First-principles data

According to r2SCAN+rVV10, Er3 Na4 Se8 Tm1 (R-3m) has a basal-plane hole effective mass of 0.51 mₑ and a m_h* (∥ c) of 3.2 mₑ.
At the DFT-r2SCAN level, As1 La1 S3 (Pna21) shows a frequency of the strongest IR mode of 276 cm-1, an IR intensity of the most intense mode of 456 km/mol, a summed IR intensity ΣI_IR of 2798 km/mol and a maximum polar-mode LO frequency ω_LO of 367 cm-1.
According to DFT-PBEsol, VCrB2 (Amm2) (at 2.5 GPa) has a lowest optical-branch frequency at the BZ center (negative for an imaginary mode) of 278.7 cm-1.
According to r2SCAN+U and HSE06, Bi1 Cr2 O6 Sc1 (R3) (remark: signs depend on the cell's orientation) has a piezoelectric constant e11 of 0.11 C/m2, a piezoelectric constant e14 of -0.16 C/m2, a piezoelectric constant e15 of 0.03 C/m2, a piezoelectric constant e22 of 0.17 C/m2, a piezoelectric constant e31 of -0.79 C/m2 and a piezoelectric constant e33 of -2.04 C/m2.